Formula & Symmetry & System & measured & Theory & Remark & Result \\
\hline
C$_9$H$_7$NaO$_7$ & P$\bar{1}$ & - & - & r2SCAN+rVV10 & - & 44 component of the elastic stiffness tensor in Voigt notation 5.3 GPa; 55 component of the elastic stiffness tensor in Voigt notation 29.3 GPa; 66 component of the elastic stiffness tensor in Voigt notation 7.8 GPa; 14 component of the elastic stiffness tensor in Voigt notation 0.6 GPa; 15 component of the elastic stiffness tensor in Voigt notation -2.7 GPa; 16 component of the elastic stiffness tensor in Voigt notation -6.0 GPa \\
Pb$_4$SeBr$_6$ & Imm2 & electrons & - & r2SCAN + SOC & - & S (600 K, doping 1e+18 cm⁻³) -568 μV/K; S (600 K, doping 1e+19 cm⁻³) -372 μV/K; S (600 K, doping 1e+21 cm⁻³) -56 μV/K \\
LaZnPO & P4/nmm & at 600 K & - & r2SCAN meta-GGA & - & phonon frequency below which 50% of the heat is carried 69 cm⁻¹; phonon frequency below which 90% of the heat is carried 343 cm⁻¹ \\
ordered Sn$_{1.5}$Si$_{1.5}$N$_4$ & Imm2 & - & - & HSE06 hybrid DFT & - & polycrystalline shear wave velocity 4.593 km/s; elastic Debye temperature θ$_D$ 693.5 K \\
ordered AgZnAl$_{0.75}$Ga$_{0.25}$Te$_3$ & P1 & - & - & DFT-LDA & doubtful: it includes the strain energy of another functional's geometry & enthalpy of mixing ΔH$_{mix}$ from the Cm end members AgZnGaTe$_3$ and AgZnAlTe$_3$ 0.419 meV per atom \\
Y2Mg7 & Cmcm & - & - & r2SCAN meta-GGA & - & DOS at the Fermi level 0.59 per eV per atom \\
Si$_2$CGe & Fmm2 & - & - & MACE-MPA-0 (machine-learned potential) & - & V/N 16.2 A^3/atom \\
LiInS$_2$ & Pna2$_1$ & - & - & r2SCAN meta-GGA & - & max. principal κ$_L$ (300 K, BTE, r2SCAN) 7.25 W/(m K) \\
wurtzite CdSe & P63mc & - & a = 6.05 Å, density = 5.653 g/cm³ & r2SCAN meta-GGA & - & unit cell dimension a 4.340 Å; lattice parameter c 7.078 Å; mass per unit volume 5.505 g/cm³; avg. NN distance r$_{NN}$ 2.655 Å; average distance between Cd and its 4 nearest neighbours 2.657 Å \\
SrSi2O5 & Cmce & at 600 K & - & r2SCAN meta-GGA & - & a-axis phonon thermal conductivity κ$_{ph}$ 4.6 W/(m K); κ$_L$,b 3.8 W/(m K); lattice thermal conductivity κ$_l$ in the c direction 1.9 W/(m K) \\
ordered Ba$_{0.8}$Sr$_{0.2}$F$_2$ & I4/m & - & - & r2SCAN meta-GGA & - & average QTAIM charge of Ba 1.71 e; average QTAIM charge of Sr 1.73 e; average QTAIM charge of F -0.86 e \\
K$_2$InSn$_2$Cl$_7$ & Imm2 & - & - & r2SCAN+rVV10 & - & mean K Bader volume 21.6 Å^3; mean In Bader volume 36.2 Å^3; mean Sn Bader volume 23.9 Å^3; mean Cl Bader volume 35.6 Å^3 \\
ordered In$_{0.75}$Ga$_{0.25}$Se$_{0.5}$S$_{0.5}$ & R3m & +2% (0001) biaxial strain, out-of-plane dimension fixed & - & HSE06+D3(BJ) & - & lowest zone-center optical phonon frequency (negative if imaginary) 21.77 cm⁻¹ \\
Nd$_5$Ir$_2$ & C2/c & - & - & r2SCAN meta-GGA & - & D(E$_F$) with spin-orbit interaction 0.94 per eV per atom \\
alpha-NaNH2 & Fddd & - & - & r2SCAN meta-GGA & - & static ε$_r$ 5.0 \\
Sc$_3$Ag$_4$Al$_4$ & Immm & - & - & r2SCAN meta-GGA & metallic, and in good metals electrons carry most of the heat & Pugh's ratio B/G 1.71; longitudinal sound velocity v$_L$ 5.47 km/s; shear sound velocity 3.14 km/s; Debye velocity 3.49 km/s; Debye characteristic temperature 393 K; minimum lattice contribution to the thermal conductivity 0.94 W/(m K) \\
KTa$_{0.75}$Sb$_{0.25}$O$_3$/LaAl$_{0.5}$Sc$_{0.5}$O$_3$ heterojunction, strained to KTa$_{0.75}$Sb$_{0.25}$O$_3$ (001) & - & - & - & a dielectric-dependent hybrid + SOC & this method failed a lab check: barrier for electrons & conduction-band edge of the second layer above that of the first layer 2.460 eV \\
Cr2MoO8 & Cm & - & - & r2SCAN+U+rVV10 & - & EFG tensor eigenvalue V$_{zz}$ for Mo 17.4 ×10²¹ V/m²; asymmetry parameter of the electric field gradient at Mo 0.19; size of the Mo NMR quadrupolar coupling C$_Q$ 9.24 MHz; highest NQR transition frequency for Mo 2.75 MHz \\
TlPbLaBr$_6$ & P$\bar{3}$1c & - & - & r2SCAN+rVV10 & - & energy above the convex hull 80 meV per atom; atomization energy per atom 3.59 eV/atom; mass per unit volume 4.92 g/cm³; E$_{form}$ (SOC) -1.469 eV/atom \\
largely disordered Mg$_3$Tl on an Al$_2$O$_3$ substrate, with 4.5 O/nm² at the interface & - & - & - & r2SCAN with HSE06 band edges & a learned potential made the glass; doubtful & E$_F$ − E$_v$ at the interface 5.167 eV \\
TaNi$_{12}$Ga$_3$ & P4/mmm & - & - & r2SCAN meta-GGA & - & EFG tensor eigenvalue V$_{zz}$ for Ta 2.87 ×10²¹ V/m²; asymmetry parameter of the electric field gradient at Ta 0.00; size of the Ta NMR quadrupolar coupling C$_Q$ 220 MHz; highest NQR transition frequency for Ta 47.2 MHz \\
Fe$_4$GaAl$_3$ & Im$\bar{3}$m & u: 7.4, j: 0.92, double counting: fixed, bands: pbesol, kelvin: 600 & - & PBEsol+DMFT at 600 K with U = 7.4 eV, J = 0.92 eV and a fixed double counting, paramagnetic & - & energy gap from paramagnetic DMFT 0.0 eV; m*/m$_{band}$ (DMFT) 1.91; γ per formula unit (DMFT) 51.7 mJ/(mol K²); maximum persistent local magnetic moment along one axis in the paramagnetic state (DMFT) 0.70 μ_B; largest unscreened (instantaneous) local moment along one axis within DMFT 1.81 μ_B \\
BaGa$_2$Si$_2$O$_8$ & C2/c & Ga$_{Si}$, 8f site at (0.14, 0.07, 0.9) & - & HSE06 hybrid DFT & - & (0/-1) thermodynamic transition level above the valence band edge 1.17 eV; (0/-1) thermodynamic transition level below the conduction band edge 4.83 eV \\
Ag$_3$Au$_4$Sn$_2$ & P$\bar{1}$ & - & - & r2SCAN meta-GGA & - & real part of the dielectric constant at a wavelength of 633 nm -17; imaginary part of the relative permittivity at 633 nm 18 \\
KZnSb & P6$_3$/mmc & - & - & r2SCAN meta-GGA & - & lattice thermal conductivity κ$_a$ at 300 K from r2SCAN BTE calculations 3.87 W/(m K); lattice thermal conductivity along the b axis at 300 K (BTE, r2SCAN) 3.87 W/(m K); r2SCAN BTE lattice thermal conductivity along c at 300 K 0.93 W/(m K); MFP below which phonons contribute 50% of κ$_{lat}$ at 300 K (r²SCAN, BTE) 22.7 nm; r2SCAN-BTE orientationally averaged lattice thermal conductivity at 300 K in the isotopically pure limit 2.93 W/(m K); relative weight of four-phonon processes in the scattering of heat-conducting phonons at 300 K (r2SCAN Boltzmann transport) 17.0 % \\
Pm-3m Fe4N(111) on P63/mcm Nb5N6(0001) & - & - & - & r2SCAN+rVV10 & - & separation work 3.08 J/m2; minimum distance across the interface d$_{min}$ 2.04 Å; contact potential difference 2.36 eV \\
InSbTe2 & R3m & - & - & r2SCAN+rVV10 & - & heat of formation -0.15 eV/atom \\
Ba$_6$CeO$_8$ & Fm$\bar{3}$m & - & - & r2SCAN meta-GGA & - & distance between the nearest cerium and oxygen atoms 2.28 Å; distance between the nearest barium and oxygen atoms 2.73 Å \\
BaCuV$_2$O$_7$(101) & Pnma & terminated by 2 O, with Cu, V, 2 O and 2 O beneath & - & r2SCAN meta-GGA & - & local moment on the copper atoms nearest the surface 0.59 μ_B \\
cubic CdS(110) with a cubic TmAu(110) overlayer & - & - & - & r2SCAN+rVV10 & - & minimum distance across the interface d$_{min}$ 2.62 Å; interfacial dipole shift -1.02 eV \\
orthorhombic Ba$_2$SiO$_4$ & - & - & - & r2SCAN+rVV10 & - & effective mass of electrons 0.72 m₀ \\
ordered Mg$_{0.25}$Hg$_{0.25}$Zn$_{0.5}$O & I$\bar{4}$2m & - & - & HSE06 hybrid DFT & - & calculated min. direct gap 1.77 eV \\